DFT-r2SCAN predicts that Pd3TlInS2 in R-3m has a density of 8.48 g/cm³, a signed distance to the hull of all other phases (positive above) of 46 meV atom⁻¹, a cohesive energy of 3.73 eV atom⁻¹ and a total density of states (TDOS) at EF of 0.30 per eV per atom.
DFT-r2SCAN gives LiIrSn₄ in I4/mcm, No. 140 a planar-surface αs of 41 %, a quasi-static Q_LSPR (−ε1/ε2) at 250 nm of 0.66, a R(250 nm) of 59 % and a light transmittance τv of a layer of thickness 10 nm under daylight illumination of 16 %.
DFT-r2SCAN gives Chevrel-phase YMo₆S₈ a planar-surface αs of 60 %, a light transmittance τv of a layer of thickness 200 nm under daylight illumination of 0.0 %, a second-highest principal plasma energy divided by the highest of 0.47, a R(555 nm) of 46 %, a quasi-static Q_LSPR (−ε1/ε2) at 555 nm of 0.00 and a polarization-dependent reflectance difference (555 nm) of 2 points.
DFT-PBE gives Heusler Ru₂TiSn in Fm3̄m, No. 225 a bulk modulus B of 208 GPa.
DFT-r2SCAN gives Na2Li16Sb in P-3m1 a ΔHf of -0.09 eV atom⁻¹.
r2SCAN+rVV10 predicts that ZnSb2 in C2221 has a V/N of 32.3 Å³ per atom.
DFT-r2SCAN gives Hf3MoN4 in P-6m2 (on the lattice of Hf3ZrN4) a DOS near EF (about ±0.2 eV) of 0.553 states/eV per atom.
DFT-PBEsol gives Al₃P₂Sb in I4̄m2, No. 119 (-0.8% biaxial strain parallel to (001)) a lowest zone-centre optic mode frequency (negative when imaginary) of 75.77 1/cm, an average κL at 300 K of 24.49 W/mK, a κL perpendicular to c at 300 K of 29.94 W/mK and an average lattice thermal conductivity of the isotopically pure crystal at 300 K of 24.76 W/mK.
DFT-r2SCAN gives SrAgO₂ in P4/mmm, No. 123 a density of 6.37 g/cm³, a signed distance to the hull of all other phases (positive above) of -7 meV atom⁻¹, a cohesive energy of 4.25 eV atom⁻¹ and a total density of states (TDOS) at EF of 0.15 per eV per atom.
DFT-r2SCAN predicts that HfTaC in P3m1 has a DOS near EF (about ±0.2 eV) of 0.842 states/eV per atom, an average band velocity magnitude at EF of 3.267 10⁵ m/s, a polarization-averaged intraband plasma energy of 4.590 eV, a free-carrier plasma energy in the ab plane of 4.527 eV, a ħω_p,c of 4.715 eV and a bulk resistivity × MFP, directional mean of 8.948 10⁻¹⁶ Ω m².
r2SCAN+rVV10 gives NaCaAu₂Sb₂ in P3m1, No. 156 a bulk modulus B of 63 GPa.
optB88-vdW gives a 2D slab of CdI2-type hafnium disulfide (3L) (remark: doubtful: the cell isn't fully relaxed) a cleavage energy of 0.41 J/m^2.
DFT-r2SCAN gives Hg₂Ta₂O₇ in C2/c, No. 15 a V/N of 13.1 Å³ per atom.
DFT-r2SCAN gives Ni₈H in P3̄m1, No. 164 a density of 9.03 g/cm³, a signed distance to the hull of all other phases (positive above) of 47 meV atom⁻¹, a cohesive energy of 4.35 eV atom⁻¹ and a total density of states (TDOS) at EF of 1.12 per eV per atom.
DFT-PBEsol gives K2SrWO5 in Imm2 a ΔHf of -2.29 eV atom⁻¹.
DFT-HSE06 predicts that CaHfS₂ in P6₃/mmc, No. 194 has a calculated band gap of 0.00 eV.